Calculated properties

According to SevenNet-0 (machine-learned potential), PtTiSi2 (space group Cmcm) (remark: doubtful: it relaxed to a cell whose proportions differ from the given one's by over 8%) has a Debye characteristic temperature from elastic data of 201.0 K. According to DFT-PBEsol, TiNbCuAl3 (space group R3m) has a density of electronic states g(E) within roughly 0.2 eV on either side of the Fermi level of 0.630 states/eV per atom, a shear modulus (VRH average) of 109.0 GPa, a VRH-averaged elastic modulus E of 261.3 GPa, a C11 of 285.8 GPa, a C12 of 61.61 GPa and a C13 of 77.31 GPa. According to r2SCAN+U, CrNiF6 (space group R-3) has a hole effective mass m_h* in the (001) plane of 17 m_e and a hole effective mass along the c axis of 12 m_e. According to r2SCAN with HSE06 band edges, a N-on-Si antisite in orthorhombic zinc silicon nitride (space group Pna21) has a transition level ε(2-/3-) measured from the VBM of 4.65 eV and a transition level ε(2-/3-) measured down from the CBM of 0.21 eV. According to DFT-r2SCAN, V5Ge3B (space group P63/mcm) has a computed E_g of 0.00 eV. According to PBEsol+DMFT at 600 K with J = 0.4 eV and a fixed double counting, antiperovskite CuCo3N (j: 0.4, double counting: fixed, bands: pbesol, kelvin: 600) has a magnetic-ion character at the poorer band edge in DMFT, set to 0 if gapless or if a wide band determines the gap of 0.00 %. According to DFT-r2SCAN, non-crystalline Zr-O-N (N/(N+O) = 0.15) (remark: a learned potential made the glass) has a DC dielectric constant of 24.5. At the HSE06 with spin–orbit coupling level, the Al0.4375Ga0.5625As0.25Sb0.75–InAs1−xSbx (x = 0.1875) heterointerface, coherently strained to (001)-oriented InAs shows a conduction band offset ΔE_c (positive if lower in Al0.4375Ga0.5625As0.25Sb0.75) of -1.06 eV, a valence band offset ΔE_v (positive if lower in InAs0.8125Sb0.1875) of 0.130 eV, a computed band gap of Al0.4375Ga0.5625As0.25Sb0.75 of 1.04 eV and a computed band gap of InAs0.8125Sb0.1875 of 0.112 eV. At the DFT-r2SCAN level, Ba2Pd6InSn (space group C2/m) shows an imaginary part of the interband dielectric function at 0.5 eV of 41, an imaginary part of the interband dielectric function at 0.75 eV of 33, an imaginary part of the interband dielectric function at 1 eV of 23, an imaginary part of the interband dielectric function at 1.25 eV of 18, an imaginary part of the interband dielectric function at 1.5 eV of 18 and an imaginary part of the interband dielectric function at 2 eV of 19. At the r2SCAN with HSE06 band edges level, a film of Ir2Si on Si(100) (remark: this method failed its lab check) shows a Schottky barrier to the conduction band of 0.74 eV and a Schottky barrier to the valence band of 0.38 eV. According to r2SCAN+rVV10, BiSbTe3 (space group R3m) has a bulk elastic modulus of 30 GPa. At the DFT-r2SCAN level, Lu2CH2 (space group P-3m1) shows a 400–700 nm absorption cross section per volume of a sphere in water in the small-particle limit of 16 μm²/μm³ and a 700–1350 nm absorption cross section per volume of a sphere in water in the small-particle limit of 3.8 μm²/μm³. According to HSE06 with spin–orbit coupling, p-type carriers in orthorhombic-I zirconia (space group Pbca) has a S (300 K, doping 1e+18 cm⁻³) of 703 μV K⁻¹, a S (300 K, doping 1e+19 cm⁻³) of 505 μV K⁻¹, a S (300 K, doping 1e+20 cm⁻³) of 309 μV K⁻¹ and a S (300 K, doping 1e+21 cm⁻³) of 130 μV K⁻¹. According to DFT-r2SCAN, Al2CuIr2MnZr2 (space group P-4m2) (remark: metallic, and in good metals electrons carry most of the heat) has a K/G of 3.56, a longitudinal sound velocity v_L of 4.84 km s⁻¹, a transverse sound velocity of 2.19 km s⁻¹, an average sound speed v_avg of 2.47 km s⁻¹, a Debye temperature T_D of 293 K and a κ_L,min of 0.82 W/mK. At the DFT-r2SCAN level, Hf2MnCdO7(101) (space group Cmcm) shows a surface semilocal IP of 7.00 eV and a surface electron affinity (semilocal DFT) of 4.84 eV. According to DFT-r2SCAN, Pb17K14O24(101) (space group P1) has a surface formation energy of 0.41 J/m^2. According to r2SCAN shifted to the HSE06 gap with spin–orbit coupling, Pb2KRb2F7 (space group C2/m) has a refractive index extrapolated to infinite wavelength of 1.60, an ion-clamped dielectric constant of 2.57, an index of refraction at 589 nm of 1.63, a Δn(λ → ∞) of 0.014, a double refraction for 589 nm light of 0.016 and a reciprocal dispersive power of 29. According to DFT-HSE06, CuAu-ordered GaAlN2 (space group P-4m2) has a computed E_g of 4.18 eV. According to DFT-r2SCAN, Pd8Hf (space group I4/mmm) (remark: metallic, and in good metals electrons carry most of the heat) has a K/G of 3.11, a longitudinal sound velocity v_L of 4.62 km s⁻¹, a transverse sound velocity of 2.19 km s⁻¹, an average sound speed v_avg of 2.47 km s⁻¹, a Debye temperature T_D of 296 K and a κ_L,min of 0.81 W/mK. At the DFT-r2SCAN level, ordered Sr0.1875Ca0.8125 (space group Amm2) shows a minimum Ca–Ca interatomic distance of 3.89 Å and a minimum Sr–Sr interatomic distance of 3.98 Å. At the r2SCAN+rVV10 level, non-crystalline Sb–Te (21 at.% Sb and 79 at.% Te) (remark: a learned potential made the glass) shows a density of 5.873 g cm⁻³, a Young's modulus of elasticity of 21.830 GPa, a mean coordination number of 2.522, an average nearest-neighbor bond length of 2.895 Å and a per-atom formation energy of 0.054 eV per atom. At the r2SCAN+rVV10 level, Sr2BaAs4 (space group Fdd2) shows an energy separation between the two highest valence bands of 0.00 eV. According to DFT-PBEsol, Al2Ni2Y (space group I4/mmm) has a softest optical mode frequency at q = 0 (negative if unstable) of 80.22 cm⁻¹. According to DFT-r2SCAN, MgBa2C6O6N6 (space group R-3) has an average on-site IFC (Ba) of 93 N/m, an average on-site IFC (Mg) of 131 N/m, an average on-site IFC (C) of 846 N/m, an average on-site IFC (O) of 384 N/m and an average on-site IFC (N) of 598 N/m. According to DFT-r2SCAN, AuAgZr6 (space group I4/mmm) has an average partial charge on zirconium by Bader partitioning of 0.44 e, an average partial charge on silver by Bader partitioning of -1.01 e and an average partial charge on gold by Bader partitioning of -1.61 e. At the DFT-r2SCAN level, amorphous Hf44Nb30Zr16Ta10 oxide (remark: a learned potential made the glass) shows a DC dielectric constant of 20.935. At the r2SCAN+rVV10 with HSE06 band edges level, the tetragonal NdSF(001)/tetragonal Cu2ZnSnSe4(100) heterojunction (remark: 4f levels left out) shows a valence band offset ΔE_v (positive if lower in Cu2ZnSnSe4) of -1.01 eV and a conduction band offset ΔE_c (positive if lower in Cu2ZnSnSe4) of 0.28 eV. According to r2SCAN+rVV10, Y6As2TeSe3 (space group C2/m) has an E_form of -1.93 eV per atom. At the HSE06 with spin–orbit coupling level, electrons in ScTaIr2Sb2 (space group Pmn21) shows a S (300 K, doping 1e+18 cm⁻³) of -430 μV K⁻¹, a S (300 K, doping 1e+19 cm⁻³) of -238 μV K⁻¹, a S (300 K, doping 1e+20 cm⁻³) of -89 μV K⁻¹ and a S (300 K, doping 1e+21 cm⁻³) of -29 μV K⁻¹. At the DFT-HSE06 level, Tl3Ca2US6 (space group C2/m) shows a computed lowest direct bandgap of 2.43 eV. At the DFT-r2SCAN level, SnFe3Mg2 (space group R-3m) shows a bulk resistivity times mean free path along the axis where the product is largest of 30.8 ×10⁻¹⁶ Ω m². According to DFT-r2SCAN, Ti3Au5 (space group P4/mmm) (+1.5% shear strain between [001] and [100]) has a computed E_g of 0.00 eV.